amorphous Hf61Zr21La18 oxide / r2SCAN+rVV10 (remark: a learned potential made the glass) / mass per unit volume 7.99 g cm⁻³
Ni₅ZrSb (#123) / r2SCAN / shortest Ni–Sb bond length 2.55 angstrom / first-neighbor distance r(Ni–Ni) 2.62 angstrom / shortest Zr–Ni bond length 2.62 angstrom
film of hexagonal YSi₂(112̄0) on rhombohedral CuGaO₂(011̄2) / r2SCAN+rVV10 with HSE06 band edges (remark: this method failed a lab check: a barrier's change between two metals on one substrate) / electron Schottky barrier 0.54 eV / hole Schottky barrier 1.90 eV
RuSi₂ (#225) / MACE-MPA-0 (machine-learned potential) / lowest zone-center optical phonon frequency (negative if imaginary) 217.4 1/cm
Al₄InP₃As₂ (#44) / r2SCAN / theoretical energy band gap 1.85 eV
Ta2Nb2S7Se (P3m1) / rVV10 / bulk modulus 46 GPa
YbHAt (#129) / r2SCAN+rVV10 / χ (monolayer) 2.60 eV / vertical distance between the top and bottom atoms of a layer 5.69 angstrom / monolayer strain on release from the crystal -0.2 % / bulk interlayer spacing 8.94 angstrom / shortest interatomic distance between layers 4.34 angstrom
MgHfPt2Sb2 (I-42d), holes / r2SCAN+SOC (remark: The undoped crystal's own electrons and holes change the coefficient by 10 μV/K or more up to 10¹⁹ per cm³ at 300 K, up to 10¹⁹ at 600 K and up to 10²⁰ at 900 K, and the second set's often at heavier doping and lower temperature too. Those values hang on the gap, and on giving electrons and holes the same relaxation time. HSE06 gives these bands a gap of 0.07 eV) / (S²σ/τ)_max at room temperature subject to abs(S) ≥ 100 μV/K 3.6 ×10¹⁰ W/(m K² s) / (S²σ/τ)_max at T = 600 K subject to abs(S) ≥ 100 μV/K 15 ×10¹⁰ W/(m K² s) / (S²σ/τ)_max at T = 900 K subject to abs(S) ≥ 100 μV/K 34 ×10¹⁰ W/(m K² s)
MoTmO₄F (#12), F vacancy defect / DD-RSH-CAM (remark: further charges may be stable; 4f levels left out) / (+/0) charge transition level above the VBM 5.45 eV / donor ionization energy (+/0) 1.87 eV
PtLa₆P₂S₃ (#12) / r2SCAN+rVV10 / electric field gradient (EFG) V_zz at phosphorus nuclei 0.57 ×10²¹ V/m² / η_Q(P) 0.22
ordered Hf₀.₈Zr₀.₂Ru (#123) / r2SCAN / volume 16.9 Å³/atom
glassy aluminum-magnesium-oxygen (28.6 at.% Al, 14.3 at.% Mg and 57.1 at.% O), Os substitutional on Mg, mean over sites, Fermi level at the valence band's top, against hcp Os and hcp Mg / r2SCAN (remark: the same calculation in HSE06 failed its lab check; a learned potential made the glass) / defect formation energy E_f in the +3 charge state 3.74 eV / defect formation energy E_f in the +2 charge state 4.03 eV / defect formation energy E_f in the +1 charge state 5.36 eV / defect formation energy E_f in the 0 charge state 7.81 eV / defect formation energy E_f in the -1 charge state 11.27 eV
Sc5Ga3 (C2/m) / r2SCAN / partial DOS of Sc 3d states at E_F per eV and Sc atom 0.94 / partial DOS of Ga 4s states at E_F per eV and Ga atom 0.019 / partial DOS of Ga 4p states at E_F per eV and Ga atom 0.42
SrSn2As2 (R-3m) / PBEsol / theoretical density 5.82 g cm⁻³ / E_compound − E_competing phases -46 meV/atom / Fermi-level density of states 0.05 per eV per atom
CuAsO4 (C2/m), As on Cu's site, in equilibrium with the phases into which the crystal would decompose / r2SCAN+rVV10 with HSE06 band edges (remark: further charges may be stable) / ΔH_f (E_F = E_VBM + E_g/2) 1.29 eV
4H-silicon carbide / r2SCAN / a-axis lattice thermal conductivity at room temperature (r2SCAN, phonon BTE) 429.34 W/(m K) / κ_lat,b (300 K, BTE, r2SCAN) 429.34 W/(m K) / c-axis κ_lat at room temperature from first-principles Boltzmann transport (r²SCAN) 341.57 W/(m K) / MFP below which phonons contribute 50% of κ_lat at room temperature (r²SCAN, BTE) 725.9 nm / isotope-pure κ_ph at room temperature, averaged over directions (BTE, r2SCAN) 451.31 W/(m K) / 4ph scattering rate Γ_4ph normalised by the total rate for heat-carrying modes at room temperature (BTE with r2SCAN force constants) 1.0 %; vs lab value: thermal conductivity 471 W/(m K) (4H, single crystal, in the basal plane, 300 K, semi-insulating), thermal conductivity 324 W/(m K) (4H, single crystal, along c, 300 K, semi-insulating)
Cu₂Pt₂La₃Si₄ (#71) / r2SCAN (remark: metallic, and in good metals electrons carry most of the heat) / K/G 2.11 / v_l 4.64 km/s / speed of sound (transverse waves) 2.50 km/s / average sound velocity 2.79 km/s / T_Debye 307 K / minimum phonon thermal conductivity 0.73 W/(m K)
Ga₇Zr (#225) / HSE06 / formation energy -0.17 eV atom⁻¹
WMnZnO₆ (#102) / r2SCAN+U / electric field gradient (EFG) V_zz at zinc nuclei 1.11 ×10²¹ V/m² / η_Q(Zn) 0.57 / magnitude of C_Q(Zn) 3.26 MHz / highest-frequency Zn NQR line 0.926 MHz / electric field gradient (EFG) V_zz at manganese nuclei -0.46 ×10²¹ V/m² / η_Q(Mn) 0.36
Pnma SrRuO3(100) on F-43m BP(110) / r2SCAN+rVV10 with HSE06 band edges (remark: this method failed a lab check: a barrier's change between two metals on one substrate) / electron Schottky barrier 1.39 eV / hole Schottky barrier 0.564 eV
IrRhCr₂ (#65) / r2SCAN / reflectivity at 450 nm 57 % / reflectivity at 550 nm 59 % / reflectivity at 633 nm 62 % / reflectivity at 650 nm 64 %
InMgDy (#189), conduction electrons / HSE06 / highest power factor normalised by the relaxation time at room temperature 1.3 ×10¹⁰ W/(m K² s) / highest power factor normalised by the relaxation time at 600 K 5.2 ×10¹⁰ W/(m K² s) / highest power factor normalised by the relaxation time at 900 K 11 ×10¹⁰ W/(m K² s)
SnInScBr₆ (#149) / HSE06 / theoretical energy band gap 3.00 eV
alarsite (aluminum arsenate), N substitutional on O, site 6c at 0.12 0.71 0.79 / r2SCAN with HSE06 band edges / ZPL for capture of a valence-band hole (initial charge state -1) 3.67 eV / reorganisation energy λ for hole capture by a centre of charge -1 1.20 eV / mean phonon energy E_ph for capture of a hole by the -1 charge state 79 meV / lower bound to the Huang-Rhys S factor for hole capture at a centre in charge state -1 15.1 / classical barrier for nonradiative hole capture in charge state -1 1.28 eV / PL peak position for radiative hole capture by the -1 charge state 2.47 eV
ruthenium tetroxide (RuO₄) (#15), -1% biaxial strain in the (001) plane / rev-vdW-DF2 / volume 15.1 Å³/atom
Fe2Sc2O7 (Fd-3m) / r2SCAN+U / G 71.5 GPa / Young's modulus E 192 GPa / negative ratio of transverse to axial strain 0.34 / theoretical density 4.58 g cm⁻³ / bulk modulus 205 GPa / universal anisotropy index A^U 0.91
SnCdPbTe₃ (#156), +1.2% biaxial strain in the (0001) plane / LDA / average DOS within approximately ±0.2 eV of the Fermi level 0.086 states/eV per atom
NaIrTe2 (P63/mmc), +0.75% biaxial strain in the (0001) plane / HSE06 / theoretical minimum direct band gap 1.213 eV / E_strain 1.271 meV/atom / average in-plane stress (σ_xx + σ_yy)/2 (tensile > 0) 1.039 GPa
calcium titanate (CaTiO₃) (#148), (101̄1)-oriented surface, 8.7 Å film / PBEsol / E_vac − E_VBM 4.96 eV
BaCu2HfS4 (I222), +2.4% uniaxial strain along [100] / GW (G₀W₀@r2SCAN) / theoretical minimum direct band gap 2.412 eV
Cr₂AuHS₄ (#187) / r2SCAN / density of states effective mass for electrons 2.9 m0 / effective density of states in the conduction band at room temperature 1.2e+20 per cm³ / separation between the lowest conduction band and the next one of the same spin 0.39 eV / hole eff. mass 1.4 m0 / hole density-of-states effective mass 1.8 m0 / effective valence band density of states (300 K) 6.3e+19 per cm³
KCaCoCl5 (C2/c) / r2SCAN+U+rVV10 / Néel temperature T_N 0.65 K / mean-field ordering temperature 1.1 K / Curie-Weiss temperature θ_CW -1.3 K / magnon bandwidth 0.21 meV / largest spin-wave velocity 0.13 km/s / minimum spin-wave velocity 0.03 km/s